Na2Ba2B10O17(OH)2 in C2, mobile holes (h⁺)
functional: HSE06+SOC
remark: The holes are so heavy that they may hop rather than move in bands, which the calculation assumes
Seebeck coefficient at room temperature and a carrier concentration of 1e+18 cm⁻³: 735 μV/K
Seebeck coefficient at room temperature and a carrier concentration of 1e+19 cm⁻³: 537 μV/K
Seebeck coefficient at room temperature and a carrier concentration of 1e+20 cm⁻³: 338 μV/K
Seebeck coefficient at room temperature and a carrier concentration of 1e+21 cm⁻³: 136 μV/K

Y2AgCuO4 in P-6m2, conduction electrons
functional: r2SCAN+SOC
Seebeck coefficient at room temperature and a carrier concentration of 1e+18 cm⁻³: -488 μV/K
Seebeck coefficient at room temperature and a carrier concentration of 1e+19 cm⁻³: -292 μV/K
Seebeck coefficient at room temperature and a carrier concentration of 1e+20 cm⁻³: -120 μV/K
Seebeck coefficient at room temperature and a carrier concentration of 1e+21 cm⁻³: -7 μV/K

HoOCl in P4/nmm, electrons
functional: HSE06
Seebeck coefficient at room temperature and a carrier concentration of 1e+18 cm⁻³: -466 μV/K
Seebeck coefficient at room temperature and a carrier concentration of 1e+19 cm⁻³: -278 μV/K
Seebeck coefficient at room temperature and a carrier concentration of 1e+20 cm⁻³: -126 μV/K
Seebeck coefficient at room temperature and a carrier concentration of 1e+21 cm⁻³: -44 μV/K

InAsTe3 in P2_1/m, conduction electrons
functional: r2SCAN+SOC
remark: The undoped crystal's own electrons and holes change the coefficient by 10 μV/K or more up to 10¹⁹ per cm³ at 300 K, up to 10²⁰ at 600 K and up to 10²⁰ at 900 K, and the second set's often at heavier doping and lower temperature too. Those values, of which some even have their sign reversed, hang on the overlap, and on giving electrons and holes the same relaxation time. r2SCAN can close a real gap. HSE06 gives these bands a gap of 0.09 eV
Seebeck coefficient at room temperature and a carrier concentration of 1e+18 cm⁻³: 11 μV/K
Seebeck coefficient at room temperature and a carrier concentration of 1e+19 cm⁻³: -10 μV/K
Seebeck coefficient at room temperature and a carrier concentration of 1e+20 cm⁻³: -57 μV/K

RbBPh4 in I-42m, conduction electrons
functional: HSE06+SOC
Seebeck coefficient at room temperature and a carrier concentration of 1e+18 cm⁻³: -626 μV/K
Seebeck coefficient at room temperature and a carrier concentration of 1e+19 cm⁻³: -429 μV/K
Seebeck coefficient at room temperature and a carrier concentration of 1e+20 cm⁻³: -235 μV/K
Seebeck coefficient at room temperature and a carrier concentration of 1e+21 cm⁻³: -63 μV/K

PbSnTe2 in R-3m, conduction electrons
functional: r2SCAN+SOC
remark: The undoped crystal's own electrons and holes change the coefficient by 10 μV/K or more up to 10¹⁸ per cm³ at 300 K, up to 10¹⁹ at 600 K and up to 10²⁰ at 900 K, and the second set's often at heavier doping and lower temperature too. Those values, of which some even have their sign reversed, hang on the gap, and on giving electrons and holes the same relaxation time. r2SCAN usually makes a gap too narrow. HSE06 gives these bands a gap of 0.06 eV
Seebeck coefficient at room temperature and a carrier concentration of 1e+18 cm⁻³: -141 μV/K
Seebeck coefficient at room temperature and a carrier concentration of 1e+19 cm⁻³: -105 μV/K
Seebeck coefficient at room temperature and a carrier concentration of 1e+20 cm⁻³: -63 μV/K

Sr2C3 in Fdd2, mobile holes (h⁺)
functional: r2SCAN+SOC
remark: The undoped crystal's own electrons and holes change the coefficient by 10 μV/K or more up to 10¹⁸ per cm³ at 900 K, and the second set's often at heavier doping and lower temperature too. Those values hang on the gap, and on giving electrons and holes the same relaxation time. r2SCAN usually makes a gap too narrow. HSE06 gives these bands a gap of 1.70 eV
Seebeck coefficient at room temperature and a carrier concentration of 1e+18 cm⁻³: 567 μV/K
Seebeck coefficient at room temperature and a carrier concentration of 1e+19 cm⁻³: 371 μV/K
Seebeck coefficient at room temperature and a carrier concentration of 1e+20 cm⁻³: 189 μV/K
Seebeck coefficient at room temperature and a carrier concentration of 1e+21 cm⁻³: 62 μV/K

Li4Sr3Si2N6 in C2/m, holes
functional: r2SCAN+SOC
Seebeck coefficient at room temperature and a carrier concentration of 1e+18 cm⁻³: 585 μV/K
Seebeck coefficient at room temperature and a carrier concentration of 1e+19 cm⁻³: 387 μV/K
Seebeck coefficient at room temperature and a carrier concentration of 1e+20 cm⁻³: 194 μV/K
Seebeck coefficient at room temperature and a carrier concentration of 1e+21 cm⁻³: 47 μV/K